Mn2FeGa3 (space group #64), (110) facet; r²SCAN; surface formation energy: 1.43 J/m²
Au4Pb3 (space group #63), (130) facet; r²SCAN (remark: perhaps lowered by a distortion); surface formation energy: 0.45 J/m²
TaFeSi2 (space group #71), (100) facet; r²SCAN; surface formation energy: 2.32 J/m²
In2Al3P4Sb (space group R3m), (11-20) surface, 4.1 Å film; PET-MAD-S 1.6 (machine-learned potential); surface formation energy: 0.60 J/m²
V2BC (space group Cmcm), (010) surface; r²SCAN; surface formation energy: 2.26 J/m²
MgB12C2 (space group Imma), (010) surface, ending in half a plane of Mg over BC; r²SCAN; surface formation energy: 2.81 J/m²
AlSiCN (space group #31), (110) facet; r²SCAN; surface formation energy: 2.47 J/m²
Ca2AlSbO6 (space group #14), (10-1) facet, outermost layer 2 O, subsurface O; r²SCAN; surface formation energy: 1.63 J/m²
HfTiNbSi6 (space group #44), (110) facet, 6.9 Å thick film; PET-OMat-S (machine-learned potential); surface formation energy: 1.33 J/m²
Cu27Ag13 (space group #1), (100) facet; r²SCAN; surface formation energy: 1.32 J/m²
KBa3O2 (space group Pmmn), (101) surface; r²SCAN; surface formation energy: 0.21 J/m²
Sr2Ca2Mg (space group #139), (110) facet, 14.7 Å thick film; optB88-vdW (remark: doubtful: it includes the strain energy of another functional's geometry); surface formation energy: 0.47 J/m²
Ga3SiCN3 (space group Pmn21), (100) surface; r2SCAN+rVV10; surface formation energy: 2.36 J/m²
SrVN2 (space group #14), (100) facet, outermost layer Sr, subsurface N; r²SCAN; surface formation energy: 0.72 J/m²
Al6P5Sb (space group #5), (100) facet, 17.7 Å thick film; BEEF-vdW (remark: doubtful: it includes the strain energy of another functional's geometry); surface formation energy: 0.98 J/m²
In2Ti2O7 (space group C2/m), (010) surface; r²SCAN; surface formation energy: 1.17 J/m²
U2Ni3Al (space group P63/mmc), (10-10) surface, 13.4 Å film; GGA-PBEsol; surface formation energy: 2.13 J/m²
NiV2S4 (space group #12), (010) facet, 6.3 Å thick film; SevenNet-l3i5 (machine-learned potential); surface formation energy: 0.51 J/m²
CdSnP2 (cadmium tin phosphide) (space group #160), (0001) facet; r2SCAN+rVV10; surface formation energy: 0.56 J/m²
IrAsTe (space group #198), (201) facet; r2SCAN+rVV10; surface formation energy: 1.66 J/m²
Mn4Fe2Ga3 (space group #139), (109) facet; r²SCAN; surface formation energy: 1.51 J/m²
Bi2O2Te (bismuth oxytelluride) (space group #139), (101) facet, outermost layer a half-occupied layer of Te, subsurface O; r²SCAN; surface formation energy: 0.51 J/m²
GdCo3B2 (space group #191), (11-21) facet; r²SCAN; surface formation energy: 2.27 J/m²
alpha-BaSn(PO4)2, (11-2) facet, outermost layer O, subsurface O and 2 O; r²SCAN; surface formation energy: 0.76 J/m²